First-principles data

formula  symmetry  system  measured  method  room-temperature resistivity [micro-ohm cm]
hexagonal HfB2  -  external pressure of 7.5 GPa  HfB2 (hexagonal, P6/mmm) at ambient pressure: resistivity 9 μΩ cm  r2SCAN meta-GGA  4
intermetallic TaMo  Cmmm  -  -  DFT (PBEsol)  6
CsCl-type RuSi  Pm-3m  -  -  DFT (PBEsol)  4
lanthanum rhodium boride (LaRh3B2)  P6/mmm  -  -  DFT (PBEsol)  29
omega-Ti  -  -  Ti (hcp, P63/mmc): resistivity 43.1 μΩ cm  DFT (PBEsol)  51
actinium iodide (AcI)  P63/mmc  -  -  r2SCAN meta-GGA  29
titanium vanadium boride (TiVB2)  P4/mmm  at the lattice parameters of TiVC2  -  r2SCAN meta-GGA  5
rock-salt LaSe  -  -  resistivity 50 μΩ cm (NaCl type)  DFT (PBEsol)  18